First-principles data

Within HSEsol, SrAg2SiTe4 (space group I-42m) is found to have a cell volume (Z = 2) of 478.4 Å³ and a volume per atom of 29.90 Å³.

LaNiCu2 (space group R3m) was studied in PBEsol, where its cell volume (hexagonal axes) equals 209.1 Å³ and its number of formula units Z equals 3.

MgP2O6 (space group C2/c) was studied in LDA, where its cell volume (Z = 4) equals 398.2 Å³.

Sn3Hg2CdAg6S6Se6 (space group P1) was studied in HSE06, where its cell volume (Z = 1) equals 638.3 Å³.

FeGeO3 clinopyroxene was studied in r²SCAN+U, where its cell volume equals 459.2 Å³ and its number of atoms in the cell equals 40.

AgSe (space group F-43m) was studied in LDA, where its cell volume equals 192.4 Å³ and its number of atoms in the cell equals 8.

Within BEEF-vdW, Ca3PbS4 (space group Cmmm) is found to have a cell volume (Z = 2) of 397.9 Å³.

CaPtAs (space group I41md) was studied in r²SCAN, where its cell volume equals 772.2 Å³ and its number of formula units Z equals 12.

Within r²SCAN, Cr2BaK2O8 (space group R-3m) is found to have a cell volume (hexagonal axes) of 605.7 Å³ and a number of atoms in the cell of 39.

Within PET-MAD-S 1.6 (machine-learned potential), ordered Ga0.125Al0.875N (space group Pmm2) is found to have a cell volume (16 atoms) of 168.9 Å³ and a volume per atom of 10.56 Å³.

PdRuGe2 (space group Pmn21) was studied in PBE, where its cell volume (8 atoms) equals 125.2 Å³ and its volume per atom equals 15.65 Å³.

Within PBEsol, In8C4S2TeSe (space group Imm2) is found to have a cell volume (32 atoms) of 567.0 Å³.

Within LDA, Sn2Cd2Se3Te (space group P4/mmm) is found to have a cell volume of 198.9 Å³ and a number of atoms in the cell of 8.

Within PBEsol, Ni2Li2CS (space group P4mm) is found to have a cell volume of 72.70 Å³ and a number of atoms in the cell of 6.

PtN2O6 (space group P21/c) was studied in r²SCAN+rVV10, where its cell volume equals 214.2 Å³, its number of formula units Z equals 2 and its volume per atom equals 11.90 Å³.

ordered Mo0.25W0.75 (space group Fm-3m) was studied in MACE-MPA-0 (machine-learned potential), where its cell volume (16 atoms) equals 255.1 Å³.

Within MACE-MPA-0+D3(BJ) (machine-learned potential), Sn2S3Se (space group P3m1) is found to have a cell volume of 277.8 Å³ and a number of atoms in the cell of 12.

SnLiY2 (space group P4/mmm) was studied in PBEsol, where its cell volume (4 atoms) equals 98.87 Å³.

FeTiSc2O6 (space group Amm2) was studied in PBE, where its cell volume equals 335.4 Å³ and its number of formula units Z equals 2.

CrLiBr4 (space group P2/m) was studied in r²SCAN+U+rVV10, where its cell volume (6 atoms) equals 146.5 Å³.

CoNi2 (space group Fmmm) was studied in EAM (force field), where its cell volume (Z = 4) equals 131.8 Å³ and its volume per atom equals 10.98 Å³.

Na2RbCsBrCl3 (space group Cm) was studied in PBEsol, where its cell volume equals 502.3 Å³ and its number of formula units Z equals 2.

Within SevenNet-0 (machine-learned potential), BaLa5S8 (space group I-4) is found to have a cell volume of 696.6 Å³ and a number of formula units Z of 2.

Within PBEsol, Al2WVNb2 (space group C2/m) is found to have a cell volume of 188.9 Å³ and a number of atoms in the cell of 12.